Simulation summary

| compound | space group | method | result |
|---|---|---|---|
| TaNb2N3 | #123 | r²SCAN+SOC | unit-cell volume 76.24 Å³; number of formula units Z 1; volume per atom 12.71 Å³ |
| K2B4O5(OH)4 | #60 | r2SCAN | volume of the unit cell 817.0 Å³; number of formula units Z 4; volume per atom 10.75 Å³ |
| CrV4TaO12 | #65 | PET-OMat-S (machine-learned potential) | unit cell volume 383.6 Å³; number of atoms in the cell 36 |
| D022 Pd3Ta | #139 | MACE-MPA-0 (machine-learned potential) | unit cell volume (Z = 2) 124.3 Å³ |
| B2 ScRh | #221 | PBE | conventional cell volume 33.66 Å³; number of formula units Z 1; volume per atom 16.83 Å³ |
| ordered Hg0.5Zn0.5Se | #33 | HSE06 | volume of the conventional unit cell 417.4 Å³; number of atoms in the cell 16 |
| monoclinic molybdenum ditelluride | - | r²SCAN+D3(BJ) | volume of the conventional unit cell (Z = 4) 308.7 Å³ |
| Ni15RhAl4 | #123 | r2SCAN | unit-cell volume (20 atoms) 221.6 Å³ |
| carbon dioxide (CO2) | #60 | r²SCAN+D3(BJ) | unit-cell volume (Z = 4) 165.9 Å³ |
| AgFe2OF5 | #44 | r²SCAN+U | unit-cell volume 232.7 Å³; number of atoms in the cell 18 |
| ordered MgCl1.5Br0.5 | #187 | PBE | conventional cell volume (6 atoms) 165.4 Å³; volume per atom 27.56 Å³ |
| Mo2As3 | #12 | PBEsol | unit cell volume (Z = 4) 338.6 Å³ |
| TlLa2NbMo2O12 | #2 | r2SCAN | unit cell volume (Z = 2) 546.8 Å³ |
| Li4GeSiP4 | #38 | PBEsol | volume of the unit cell 344.0 Å³; number of atoms in the cell 20 |
| ThNiP | Immm | r2SCAN | conventional cell volume 222.2 Å³; number of atoms in the cell 12; volume per atom 18.52 Å³ |
| CsO4I | #216 | SevenNet-l3i5 (machine-learned potential) | unit-cell volume (Z = 4) 695.9 Å³ |
| ordered Zr0.25Ti0.75S2 | #10 | PET-MAD-S 1.6+D3(BJ) (machine-learned potential) | cell volume (12 atoms) 245.7 Å³; volume per atom 20.48 Å³ |
| Ca2Sn2Se3S | #139 | WC | unit cell volume 404.6 Å³; number of formula units Z 2 |
| AgIn3As2S2 | #115 | r2SCAN | unit cell volume 212.1 Å³; number of atoms in the cell 8 |
| Na3LiB4C4 | P-6m2 | PBEsol | volume of the conventional unit cell 108.9 Å³; number of formula units Z 1 |
| Ba2NiH4 | #139 | PBEsol | unit cell volume 227.7 Å³; number of atoms in the cell 14 |
| Ag2PdO2 | Immm | r2SCAN | unit cell volume (10 atoms) 136.2 Å³ |
| niobium arsenide (NbAs) | #109 | LAK | volume of the conventional unit cell 144.7 Å³; number of formula units Z 4 |
| Al5N2As3 | #119 | optB88-vdW | unit cell volume (Z = 2) 344.0 Å³ |